DFT results

| crystal | symmetry | system | theory | substitutional energy [eV] |
|---|---|---|---|---|
| MgBeSi2P4 | I-4 | Au_Mg defect, 1 in every 4 substituted | MACE-MPA-0 (machine-learned potential) | 1.0 |